Calculated properties

Calculations on p-type conduction in MgSc2HfO6 (space group R3) with r²SCAN + SOC (remark: The holes are so heavy that they may hop rather than move in bands, which the calculation assumes) yield a S (900 K, doping 1e+18 cm⁻³) of 910 μV/K, a S (900 K, doping 1e+19 cm⁻³) of 712 μV/K, a S (900 K, doping 1e+20 cm⁻³) of 513 μV/K and a S (900 K, doping 1e+21 cm⁻³) of 314 μV/K.

With HSE06 + SOC, we obtain for electrons in Ag3SbSe4 (space group I-42m) a highest power factor normalised by the relaxation time at room temperature of 2.8 ×10¹⁰ W/(m K² s), a highest power factor normalised by the relaxation time at 600 K of 9.5 ×10¹⁰ W/(m K² s) and a highest power factor normalised by the relaxation time at 900 K of 19 ×10¹⁰ W/(m K² s).

Calculations on a neutral vacancy on the Zn sublattice (6-fold site) in CaZn2 (space group P6_3/mmc) (36-atom cell) with HSE12 yield an electronic density of states near the Fermi level (within about 0.4 eV) of 0.361 states/eV per atom.

Calculations on Ti2TaBi (space group P4/mmm) with DFT-r2SCAN yield a ⟨V_Bader⟩(Ti) of 12.6 Å^3, a ⟨V_Bader⟩(Ta) of 22.9 Å^3 and a ⟨V_Bader⟩(Bi) of 27.2 Å^3.

Calculations on Y2AgIn (space group P4/mmm) with DFT-r2SCAN yield an ε1 at 633 nm of -2.3 and an imaginary permittivity ε″ at 633 nm of 18.

With DFT-r2SCAN, we obtain for Mg10Ag3Ga3 (space group P-62m) an EFG tensor eigenvalue Vzz for Ag of -1.74 ×10²¹ V/m², an EFG asymmetry parameter η at the Ag site of 0.07, an EFG tensor eigenvalue Vzz for Ga of 6.02 ×10²¹ V/m², an EFG asymmetry parameter η at the Ga site of 0.38, an unsigned quadrupole coupling constant (QCC) of Ga of 24.9 MHz and a highest NQR transition frequency for Ga of 12.7 MHz.

Calculations on a (001) slab of Sr2GaNbO6 (space group I4/m) (outermost layer GaNbO4, subsurface Sr2O2, from the bulk band edges) with DFT-r2SCAN yield a surface EA of 2.56 eV.

Calculations on Lu6Co19Ru4 (space group F-43m) (double counting: fixed, kelvin: 600) with PBEsol+DMFT at 600 K with a fixed double counting yield a minimum of the magnetic-ion character at the VBM and at the CBM (DMFT, 0 if gapless or if the gap is set by a wide band) of 0.00 %.